Calculated properties

Mn6Si2B (P-62m) by DFT-r2SCAN => shear modulus 104 GPa, elastic modulus (E) 247 GPa, Poisson's ratio 0.19, density 6.12 g/cm^3, hydrostatic bulk modulus 133 GPa, elastic anisotropy index Aᵁ 0.58